[r2SCAN+SOC] chalcopyrite zinc tin phosphide (space group I4̄2d), holes: Seebeck coefficient at 900 K (doping 1e+18 per cm³) = 676 μV/K, Seebeck coefficient at 900 K (doping 1e+19 per cm³) = 480 μV/K, Seebeck coefficient at 900 K (doping 1e+20 per cm³) = 285 μV/K, Seebeck coefficient at 900 K (doping 1e+21 per cm³) = 115 μV/K
[HSE06+SOC] CaMoO4 (space group C2/m), holes (remark: The holes are so heavy that they may hop rather than move in bands, which the calculation assumes): Seebeck coefficient at 900 K (doping 1e+18 per cm³) = 872 μV/K, Seebeck coefficient at 900 K (doping 1e+19 per cm³) = 674 μV/K, Seebeck coefficient at 900 K (doping 1e+20 per cm³) = 476 μV/K, Seebeck coefficient at 900 K (doping 1e+21 per cm³) = 279 μV/K
[HSE06+SOC] double perovskite Na₂LiAlH₆, holes: Seebeck coefficient at 900 K (doping 1e+18 per cm³) = 702 μV/K, Seebeck coefficient at 900 K (doping 1e+19 per cm³) = 504 μV/K, Seebeck coefficient at 900 K (doping 1e+20 per cm³) = 309 μV/K, Seebeck coefficient at 900 K (doping 1e+21 per cm³) = 135 μV/K
[HSE06+SOC] RbSrPO4 (space group Pnma), electrons: Seebeck coefficient at 900 K (doping 1e+18 per cm³) = -531 μV/K, Seebeck coefficient at 900 K (doping 1e+19 per cm³) = -334 μV/K, Seebeck coefficient at 900 K (doping 1e+20 per cm³) = -153 μV/K
[HSE06+SOC] yttrium carbodiimide (Y₂(CN₂)₃) (space group C2/m), conduction-band electrons: Seebeck coefficient at 900 K (doping 1e+18 per cm³) = -684 μV/K, Seebeck coefficient at 900 K (doping 1e+19 per cm³) = -486 μV/K, Seebeck coefficient at 900 K (doping 1e+20 per cm³) = -287 μV/K, Seebeck coefficient at 900 K (doping 1e+21 per cm³) = -94 μV/K
[HSE06+SOC] K₂Mg(NH₂)₄ (space group P2₁/c), holes (remark: The holes are so heavy that they may hop rather than move in bands, which the calculation assumes): Seebeck coefficient at 900 K (doping 1e+18 per cm³) = 813 μV/K, Seebeck coefficient at 900 K (doping 1e+19 per cm³) = 614 μV/K, Seebeck coefficient at 900 K (doping 1e+20 per cm³) = 416 μV/K, Seebeck coefficient at 900 K (doping 1e+21 per cm³) = 213 μV/K
[r2SCAN+SOC] Bi₂ZnPdO₆ (bismuth zinc palladium oxide) (space group R3), conduction-band electrons (remark: The undoped crystal's own electrons and holes change the coefficient by 10 μV/K or more up to 10¹⁹ per cm³ at 900 K, and the second set's often at heavier doping and lower temperature too. Those values hang on the gap, and on giving electrons and holes the same relaxation time. r2SCAN usually makes a gap too narrow. HSE06 gives these bands a gap of 1.74 eV): Seebeck coefficient at 900 K (doping 1e+18 per cm³) = -446 μV/K, Seebeck coefficient at 900 K (doping 1e+19 per cm³) = -470 μV/K, Seebeck coefficient at 900 K (doping 1e+20 per cm³) = -290 μV/K, Seebeck coefficient at 900 K (doping 1e+21 per cm³) = -116 μV/K
[r2SCAN+SOC] AgCu2PSe4 (space group I-42m), electrons (remark: The undoped crystal's own electrons and holes change the coefficient by 10 μV/K or more up to 10¹⁹ per cm³ at 900 K, and the second set's often at heavier doping and lower temperature too. Those values hang on the gap, and on giving electrons and holes the same relaxation time. r2SCAN usually makes a gap too narrow. HSE06 gives these bands a gap of 1.22 eV): Seebeck coefficient at 900 K (doping 1e+18 per cm³) = -215 μV/K, Seebeck coefficient at 900 K (doping 1e+19 per cm³) = -273 μV/K, Seebeck coefficient at 900 K (doping 1e+20 per cm³) = -182 μV/K, Seebeck coefficient at 900 K (doping 1e+21 per cm³) = -102 μV/K
[HSE06+SOC] HfS2 (space group P21/m), holes: Seebeck coefficient at 900 K (doping 1e+18 per cm³) = 716 μV/K, Seebeck coefficient at 900 K (doping 1e+19 per cm³) = 518 μV/K, Seebeck coefficient at 900 K (doping 1e+20 per cm³) = 325 μV/K, Seebeck coefficient at 900 K (doping 1e+21 per cm³) = 160 μV/K
[HSE06+SOC] silica (SiO₂) (space group Cmc2₁), conduction-band electrons: Seebeck coefficient at 900 K (doping 1e+18 per cm³) = -562 μV/K, Seebeck coefficient at 900 K (doping 1e+19 per cm³) = -365 μV/K, Seebeck coefficient at 900 K (doping 1e+20 per cm³) = -175 μV/K
[r2SCAN+SOC] Se₂S (space group P2₁), conduction-band electrons: Seebeck coefficient at 900 K (doping 1e+18 per cm³) = -764 μV/K, Seebeck coefficient at 900 K (doping 1e+19 per cm³) = -566 μV/K, Seebeck coefficient at 900 K (doping 1e+20 per cm³) = -369 μV/K, Seebeck coefficient at 900 K (doping 1e+21 per cm³) = -182 μV/K
[HSE06+SOC] Sr2Cu2ZnO2Se2 (space group I4/mmm), electrons: Seebeck coefficient at 900 K (doping 1e+18 per cm³) = -429 μV/K, Seebeck coefficient at 900 K (doping 1e+19 per cm³) = -237 μV/K, Seebeck coefficient at 900 K (doping 1e+20 per cm³) = -87 μV/K